Simulation summary

We ran MEAM (force field) on tetragonal Co12FeMn3 [P4/mmm] and found that its unit cell volume (16 atoms) is 179.3 Å³.